Simulation summary

BEEF-vdW gives ordered Mg<sub>0.2</sub>Cd<sub>0.8</sub>Se (No. 119) a lowest optical phonon at the zone centre (negative if imaginary) of 29.74 cm⁻¹.

r²SCAN and r²SCAN+rVV10 predicts that Pb<sub>2</sub>HF<sub>10</sub>P (No. 2) has a highest polar longitudinal frequency of 1625 cm-1.

RPA@r²SCAN predicts that ordered Sc<sub>0.25</sub>In<sub>0.5</sub>Al<sub>0.25</sub>N (No. 12) has an energy of formation of -0.71 eV/atom.

HSE06 predicts that the (100) surface of double perovskite YBa<sub>2</sub>SbO<sub>6</sub> (YSbO<sub>4</sub>-terminated, with O beneath, from the bulk band edges) has a surface ionization energy of 6.23 eV.

r²SCAN+SOC predicts that Sc5TeSe5 (P-1) has a density of states within about 0.4 eV of the Fermi level of 0.475 states/eV per atom.

the study of doping limits (r²SCAN, against HSE06's band edges) gives CdZn3Se4 (P-43m) a n-type doping limit below the conduction-band bottom of -0.34 eV and a p-type doping limit above the valence-band top of -0.32 eV.

r2SCAN gives LaYTe3 (Cmcm) a volume of 34.2 Å³/atom.

a learned potential, on a structure that the potential relaxed and DFT didn't gives Ta<sub>2</sub>LuO<sub>2</sub>N<sub>3</sub> (No. 63) a volume by a learned potential, on a structure that it relaxed and DFT didn't of 13.45 Å³ per atom, a formation energy by a learned potential, on a structure that it relaxed and DFT didn't of -2.126 eV per atom and an energy above rivals by a learned potential, on a structure that it relaxed and DFT didn't of 55 meV per atom.